Within r2SCAN, Ca$_{6}$Ag$_{2}$N (P2$_{1}$/c, No. 14) is found to have a volume of 28.2 Å³/atom.

Within r2SCAN with spin–orbit coupling, p-type transport in CsLaZnTe$_{3}$ (Cmcm, No. 63) is found to have a Seebeck coefficient at 600 K (doping 1e+18 per cm³) of 604 μV/K, a Seebeck coefficient at 600 K (doping 1e+19 per cm³) of 407 μV/K, a Seebeck coefficient at 600 K (doping 1e+20 per cm³) of 221 μV/K and a Seebeck coefficient at 600 K (doping 1e+21 per cm³) of 76 μV/K.

Within HSE06, La$_{3}$YS$_{6}$ (P3m1, No. 156) is found to have a computed smallest direct gap of 3.130 eV.

C$_{24}$H$_{22}$Na$_{2}$O$_{12}$P$_{4}$ (P$\bar{1}$, No. 2) was studied in r2SCAN+rVV10, where its bulk over shear modulus equals 2.74, its longitudinal sound speed equals 4.84 km/s, its transverse sound speed equals 2.40 km/s, its mean sound speed equals 2.69 km/s, its Debye temperature equals 376 K and its minimum lattice thermal conductivity equals 1.2 W/(m K).

Within r2SCAN, PtAu$_{2}$Zn$_{7}$ (P3m1, No. 156) is found to have a unscreened plasma energy of free electrons of 7.23 eV, a least unscreened plasma energy over polarisations of 6.46 eV, a lowest plasmon of 11.35 eV, a plasmonic quality −ε1/ε2 at 633 nm of 2.7, a sunlight absorbed by an opaque piece of 18 % and a daylight through a 10 nm film of 37 %.

Within r2SCAN, NaLi$_{2}$RhF$_{6}$ (R3, No. 146) is found to have an energy above hull of 26 meV/atom, a cohesive energy of 4.11 eV/atom and a density of 3.78 g/cm³.

Ti$_{4}$NiSi (P4/mcc, No. 124) was studied in r2SCAN, where its width of hyperbolic range equals 0.00 eV and its mean interband ε2 from 800 to 2500 nm equals 43.

Within r2SCAN, La$_{6}$Mg$_{23}$Sb (Fm$\bar{3}$m, No. 225) is found to have a colour CIELAB (L*) of 85, a colour CIELAB (a*) of 0.00, a colour CIELAB (b*) of 5 and a colour CIELAB (C*) of 5.

Within HSE06, NaBH4 (Pnma) is found to have a computed band gap of 7.85 eV.

Nb$_{10}$FeCo (I4/mmm, No. 139) was studied in HSE06, where its energy of formation equals 0.00 eV/atom.

Within r2SCAN+rVV10, Ta$_{3}$N$_{4}$ (I4/mmm, No. 139) is found to have a shear modulus of 202 GPa and a Young's modulus of 503 GPa.

Within r2SCAN, BaAgZr2F11 (I41/a) is found to have a mean electron mass of 44.00 m_e.

SnGeTe$_{2}$ (P2$_{1}$/c, No. 14) was studied in r2SCAN, where its net moment equals 0.00 μB/atom.

NaCaSbCl$_{6}$ (P312, No. 149) was studied in MS2, where its mean electron mass equals 1.29 m_e.

MgRu2O6 (P42/mnm) was studied in GW (G0W0 from HSE06), where its computed band gap equals 1.23 eV.

Within r2SCAN+rVV10, Ca$_{5}$As$_{4}$ (Cmce, No. 64) is found to have a rms displacement along one axis at 298 K (Ca) of 0.101 Å and a rms displacement along one axis at 298 K (As) of 0.096 Å.